DFT results

TlFePuO6 (P-31c) | r2SCAN shifted to the HSE06 gap | calculated energy difference ΔE (absorption onset minus band gap) 0.04 eV | optical absorption edge at 10 μm⁻¹ (direct transitions only) 2.25 eV | optical absorption coefficient for vertical transitions at a wavelength of 589 nm 0.00 per μm | photovoltaic efficiency limit of a 0.5 μm film from direct optical transitions 17.6 %
Mg4Pd5Sn4 (R3m, #160) | r²SCAN | compression modulus 95 GPa
C10H10V (P2_1/c, #14) | r2SCAN+rVV10 | energy above the convex hull 197 meV atom⁻¹ | cohesive energy 5.03 eV per atom | D_calc 1.54 g/cc
Y4InSnO (Cmcm) | r²SCAN | electronic DOS at the Fermi energy 0.61 per eV per atom
M-type LuTaO4 (C2/c), electrons | r2SCAN + SOC | max. power factor/τ (T = 300 K) 15 ×10¹⁰ W/(m K² s) | max. power factor/τ (T = 600 K) 28 ×10¹⁰ W/(m K² s) | max. power factor/τ (T = 900 K) 33 ×10¹⁰ W/(m K² s)
potassium jarosite (KFe3(SO4)2(OH)6) | r2SCAN+U shifted to the HSE06 gap | refractive index at 589 nm (E ⊥ c) 1.82 | n (E ∥ c, λ = 589 nm) 1.75 [measured: refractive index 1.82 (jarosite, single crystal, at 589 nm, in the basal plane, 298 K), refractive index 1.715 (jarosite, single crystal, at 589 nm, along c, 298 K)]
Hf2CuZn16 (R3m) | r²SCAN (remark: metallic, and in good metals electrons carry most of the heat) | bulk/shear modulus ratio 1.70 | longitudinal elastic wave velocity (vl) 4.81 km/s | vt 2.76 km/s | average acoustic velocity 3.07 km/s | ΘD 375 K | minimum phonon thermal conductivity 0.97 W/(m·K)
MgSn2S3 (Immm), on the lattice of MgPb2S3 | HSE06 | calculated minimum direct energy gap 1.198 eV
Ba(OH)2·3H2O (Pnma, #62) | r2SCAN+rVV10 | vib. free energy (50 K) 200 meV atom⁻¹ | vib. free energy (100 K) 199 meV atom⁻¹ | vib. free energy (200 K) 192 meV atom⁻¹ | vib. free energy (298 K) 180 meV atom⁻¹ | vib. free energy (600 K) 121 meV atom⁻¹ | vib. free energy (1000 K) 3 meV atom⁻¹
CrV2O4 (I4_1/a, #88) | r2SCAN+U | electron effective mass mn* (density of states) 4.7 mₑ | conduction band effective density of states Nc at 300 K 2.5e+20 cm⁻³ | gap to the next-higher conduction band in the same spin channel 0.00 eV | ΔE from CBM to opposite-spin CBM 0.30 eV | hole effective mass 4.3 mₑ | mdh* 6.7 mₑ
La2Sn3 (P4/mbm, #127) | r²SCAN | Fermi-level DOS projected onto La 5d orbitals (per eV per La atom) 0.52 | Fermi-level DOS projected onto La 4f orbitals (per eV per La atom) 0.11 | Fermi-level DOS projected onto Sn 5s orbitals (per eV per Sn atom) 0.050 | Fermi-level DOS projected onto Sn 5p orbitals (per eV per Sn atom) 0.26
cubic MgAg (100)/cubic GaSb (110) stack | r2SCAN+rVV10 | minimum atom–atom distance between film and substrate 2.53 Å | potential step due to the interface dipole -0.23 eV
Co2Se (Cmcm, #63) | r2SCAN+rVV10 | E_form -0.1 eV per atom
K3Tb(PO4)2 (P2_1/m, #11), T = 300 K | r²SCAN | third-order anharmonic force in classically sampled thermal configurations as a percent of the harmonic force 14
ordered Ta0.25Nb0.75P (Cm, #8) | r²SCAN | lattice parameter along the a axis 11.91 Å | lattice parameter b 3.336 Å | cell parameter along the c axis 13.34 Å
Zr3Ni2RhZn3 (P-62m, #189) | r²SCAN | size of the Ni NMR quadrupolar coupling CQ 26.1 MHz | highest NQR transition frequency for Ni 13.0 MHz | principal component of the electric field gradient at the rhodium site 5.45 ×10²¹ V/m² | electric field gradient asymmetry η at the rhodium nucleus 0.00 | principal component of the electric field gradient at the zinc site 2.97 ×10²¹ V/m² | electric field gradient asymmetry η at the zinc nucleus 0.01